First-principles data

Compound	Symmetry	Method	Heat of formation [eV per atom]
CdTl4Sb4Se	R3m	r²SCAN	0.0